Crystal	Space group	Theory	Remark	Result
rhombohedral Sc4PtCu2Ga	R-3m, rhombohedral	r2SCAN	-	unit-cell volume (hexagonal axes) 421.8 Å³; number of formula units Z 3
triclinic GaS2	P1, triclinic	HSE06	doubtful	unit-cell volume 143.4 Å³; number of formula units Z 2
orthorhombic TiSiO4	Cmmm, orthorhombic	MACE-MPA-0 (machine-learned potential)	-	volume of the conventional unit cell 111.1 Å³; number of formula units Z 2
tetragonal Hf2V2N3	I4/mmm, tetragonal	r2SCAN	-	cell volume V (14 atoms) 159.5 Å³
rhombohedral LaCrAs2	R-3m, rhombohedral	r²SCAN+rVV10	-	cell volume (hexagonal axes, Z = 3) 263.2 Å³
rhombohedral Bi2NiPtO6	R3, rhombohedral	r²SCAN+U	-	unit cell volume (hexagonal axes, 30 atoms) 376.5 Å³
Nb3In	Pm-3n	r2SCAN	-	unit-cell volume (8 atoms) 149.4 Å³
C54 TiSi2	Fddd	PBE	-	cell volume V (Z = 8) 340.1 Å³